{"compound": "MoPd2Au", "space_group": "P4/mmm", "method": "PBEsol+SOC", "λ": 0.37, "Σλ_ν/λ for the three lowest phonon branches (ν = 1–3) [%]": 46, "critical temperature for superconductivity [K]": 0.14, "T_c (anisotropic) [K]": 2.0, "T_c^McMillan [K]": 0.16, "Tc (Allen-Dynes) [K]": 0.16}
{"compound": "CuCr2Se4", "space_group": "Fd-3m", "method": "PBEsol", "electron-phonon coupling strength in the minority spin channel": 0.086, "electron–phonon transport coupling constant λ_tr for minority-spin carriers": 0.086}
{"compound": "tetragonal Mn2Ga5", "space_group": "P4/mbm", "method": "PBEsol", "electron-phonon coupling strength in the minority spin channel": 0.96, "electron–phonon transport coupling constant λ_tr for minority-spin carriers": 0.75}
{"compound": "orthorhombic V3GaC", "space_group": "Cmcm", "method": "r2SCAN", "λ": 0.51, "Σλ_ν/λ for the three lowest phonon branches (ν = 1–3) [%]": 26, "critical temperature for superconductivity [K]": 1.8, "T_c (anisotropic) [K]": 2.3, "T_c^McMillan [K]": 2.1, "Tc (Allen-Dynes) [K]": 2.2}
{"compound": "tetragonal Pd5Cu4", "space_group": "I4/mmm", "method": "r2SCAN", "λ": 0.14, "Σλ_ν/λ for the three lowest phonon branches (ν = 1–3) [%]": 28, "critical temperature for superconductivity [K]": 0.00, "T_c (anisotropic) [K]": 0.00, "γ (with electron-phonon mass enhancement) [mJ/(K² mol of formula units)]": 15, "electronic density of states N(E_F) for both spin directions [per eV per atom]": 0.62}
{"compound": "cubic IrSn2", "space_group": "Fm-3m", "measured": "superconducting temperature = 0.78 K", "method": "r2SCAN", "λ": 0.48, "Σλ_ν/λ for the three lowest phonon branches (ν = 1–3) [%]": 50, "critical temperature for superconductivity [K]": 0.64, "T_c (anisotropic) [K]": 0.67, "T_c^McMillan [K]": 0.75, "Tc (Allen-Dynes) [K]": 0.76}
{"compound": "MoRu7", "space_group": "P-6m2", "method": "r2SCAN", "λ": 0.54, "Σλ_ν/λ for the three lowest phonon branches (ν = 1–3) [%]": 11, "critical temperature for superconductivity [K]": 2.6, "T_c (anisotropic) [K]": 2.7, "T_c^McMillan [K]": 2.8, "Tc (Allen-Dynes) [K]": 2.8}
{"compound": "tetragonal Pt5ZnP", "space_group": "P4/mmm", "method": "PBEsol+SOC", "λ": 0.32, "Σλ_ν/λ for the three lowest phonon branches (ν = 1–3) [%]": 35, "critical temperature for superconductivity [K]": 0.00, "T_c (anisotropic) [K]": 0.00, "γ (with electron-phonon mass enhancement) [mJ/(K² mol of formula units)]": 10, "electronic density of states N(E_F) for both spin directions [per eV per atom]": 0.48}
{"compound": "trigonal La3Te2S", "space_group": "P-3m1", "method": "r2SCAN", "λ": 0.45, "Σλ_ν/λ for the three lowest phonon branches (ν = 1–3) [%]": 29, "critical temperature for superconductivity [K]": 0.42, "T_c (anisotropic) [K]": 0.47, "T_c^McMillan [K]": 0.48, "Tc (Allen-Dynes) [K]": 0.49}
{"compound": "tetragonal HfTiN2", "space_group": "I4_1/amd", "method": "r2SCAN", "λ": 0.98, "Σλ_ν/λ for the three lowest phonon branches (ν = 1–3) [%]": 24, "critical temperature for superconductivity [K]": 15, "T_c (anisotropic) [K]": 16, "T_c^McMillan [K]": 16, "Tc (Allen-Dynes) [K]": 17}
{"compound": "PdIn", "space_group": "Pm-3m", "measured": "superconducting temperature = 0.7 K (B2)", "method": "r2SCAN", "λ": 0.49, "Σλ_ν/λ for the three lowest phonon branches (ν = 1–3) [%]": 83, "critical temperature for superconductivity [K]": 0.55, "T_c (anisotropic) [K]": 0.82, "T_c^McMillan [K]": 0.63, "Tc (Allen-Dynes) [K]": 0.64}
{"compound": "orthorhombic Sc3As2", "space_group": "Pnma", "method": "r2SCAN", "λ": 0.24, "Σλ_ν/λ for the three lowest phonon branches (ν = 1–3) [%]": 10, "critical temperature for superconductivity [K]": 0.00, "T_c (anisotropic) [K]": 0.00, "γ (with electron-phonon mass enhancement) [mJ/(K² mol of formula units)]": 8.7, "electronic density of states N(E_F) for both spin directions [per eV per atom]": 0.59}